r2SCAN (on a learned potential's structures, which DFT didn't relax again where its forces were small, with any size correction from that potential's own relaxations) gives CuTaRe2S4 [P-1] (ion: Cu, by: vacancy, directions: 3) a migration barrier for Cu by vacancies in all three directions of 0.55 eV.